A He_{i} center in cubic perovskite SrTaO3 (space group #221) was studied in r2SCAN, where its interstitial helium binding energy equals -1.53 eV, its relaxation volume of one He interstitial equals 3.4 Å3 and its difference in total cell magnetic moment (with minus without one interstitial He atom) equals 0.00 Bohr magnetons.
Within r2SCAN, a He_{i} center in Ni9GaB8 (space group #63) is found to have an interstitial helium binding energy of -3.53 eV, a relaxation volume of one He interstitial of 7.9 Å3 and a difference in total cell magnetic moment (with minus without one interstitial He atom) of 0.00 Bohr magnetons.